First-principles data

| compound | symmetry | method | result |
|---|---|---|---|
| Ga$_2$MgSiAs$_4$ | Fmm2 | DFT-PBEsol | unit cell volume (Z = 4) 738.7 Å³; volume per atom 23.08 Å³ |
| TlCl | Fm-3m | rSCAN | conventional cell volume 263.2 Å³; number of formula units Z 4 |
| Ca$_2$Cs$_2$Br$_5$Cl | Amm2 | DFT-r2SCAN | conventional cell volume 720.9 Å³; number of formula units Z 2 |
| SnZn$_2$Hg | F-43m | PET-OMat-S (machine-learned potential) | cell volume V 348.2 Å³; number of atoms in the cell 16; volume per atom 21.76 Å³ |